Simulation summary

At the r2SCAN and r2SCAN+rVV10 level, orthorhombic Ba2AlSbSe5 (Cmc21, #36) (remark: signs depend on the cell's orientation) shows a Pockels coefficient r51 of -63.2 pm/V, a Pockels coefficient r23 of -3.46 pm/V, a Pockels coefficient r33 of -2.10 pm/V, a Pockels coefficient r13 of -1.54 pm/V and a Pockels coefficient r42 of -0.06 pm/V.
At the DFT (r2SCAN) level, orthorhombic CuInTeS (I212121, #24) shows a density ρ of 5.51 g/cm^3, an energy relative to competing phases of 49 meV per atom and a cohesive energy of 3.33 eV per atom.